DFT results

With MACE-MPA-0 (machine-learned potential), we obtain for RuNi2Ge4 (R-3m) a bulk modulus B_0 of 127 GPa.

With r2SCAN+rVV10, we obtain for C5H7CdCl2N3O3 (#2) a bulk modulus B_0 of 20 GPa.

With SevenNet-0 (machine-learned potential), we obtain for AuBa2BrO2 (#166) a bulk modulus B_0 of 44 GPa.

Calculations on NbScZn6 (#123) with r2SCAN meta-GGA yield a bulk modulus B_0 of 106 GPa.

Calculations on Na4MgWO6 (C2) with r2SCAN meta-GGA yield a bulk modulus B_0 of 91 GPa.

With PET-MAD-S 1.6 (machine-learned potential), we obtain for MgN2Ti (#141) a bulk modulus B_0 of 202 GPa.

Calculations on CrIrTi2 (#123) with GGA-PBEsol yield a bulk modulus B_0 of 218 GPa.

With r2SCAN meta-GGA, we obtain for O7Sc2Ti2 (#12) a bulk modulus B_0 of 147 GPa.